Computed values

Task: estimate the r²SCAN+rVV10 with HSE06 band edges result for Fm-3m NaBr(110) on R-3m RbDyS2(10-14), fit 2 (remark: 4f levels left out).
Answer: barrier height for holes going from NaBr to RbDyS2 -1.92 eV and barrier height for electrons going from RbDyS2 to NaBr 0.282 eV

Q: What does r²SCAN+rVV10 with dielectric-dependent hybrid r²SCAN band edges give for MgSiAs2(101)/AgAlS2(101), lattice match 3 (remark: this method missed its lab check)?
A: The barrier height for holes going from MgSiAs2 to AgAlS2 is 0.79 eV and the barrier height for electrons going from AgAlS2 to MgSiAs2 is -1.04 eV.

Task: estimate the r²SCAN+rVV10 with HSE06 band edges result for cubic ZnS(110)/Bi2Al4O9(001).
Answer: barrier height for holes going from ZnS to Bi2Al4O9 0.990 eV and barrier height for electrons going from Bi2Al4O9 to ZnS 0.534 eV

Q: What does r²SCAN+rVV10 with HSE06 band edges give for NaBr(110)/Ca2SnO4(010), lattice match 2?
A: The barrier height for holes going from NaBr to Ca2SnO4 is -0.254 eV and the barrier height for electrons going from Ca2SnO4 to NaBr is 0.608 eV.